Calculated properties

With r²SCAN, we obtain for CCa4N4 (No. 62) (T = 300 K) a median speed (heat carriers along the best direction) of 2.2 km/s.
With r²SCAN, we obtain for KNpN2 (C2/m) (at 600 K) a median speed (heat carriers along the best direction) of 2.4 km/s and a median lifetime (heat carriers along the best direction) of 3.6 ps.
Calculations on Ag2CuMnO4 (No. 10) (T = 600 K) with r2SCAN+U yield a median speed (heat carriers along the worst direction) of 1.7 km/s and a median lifetime (heat carriers along the worst direction) of 3.2 ps.
Calculations on alpha-BrHfN (T = 300 K) with r2SCAN+rVV10 yield a median speed (heat carriers along the worst direction) of 1.2 km/s and a median lifetime (heat carriers along the worst direction) of 58 ps.
With r2SCAN+rVV10, we obtain for HfTe3 (P21/m) (at 600 K) a median speed (heat carriers along the best direction) of 1.4 km/s and a median lifetime (heat carriers along the best direction) of 7.3 ps.
With r2SCAN+rVV10, we obtain for WMoTe2S2 (P-6m2) (at 600 K) a median speed (heat carriers along the worst direction) of 1.4 km/s and a median lifetime (heat carriers along the worst direction) of 57 ps.
Calculations on AsO5P (No. 19) (T = 600 K) with r²SCAN yield a median speed (heat carriers along the best direction) of 3.3 km/s and a median lifetime (heat carriers along the best direction) of 3.8 ps.
Calculations on NbS3-I (No. 2) (T = 300 K) with r2SCAN+rVV10 yield a median speed (heat carriers along the best direction) of 2.8 km/s and a median lifetime (heat carriers along the best direction) of 17 ps.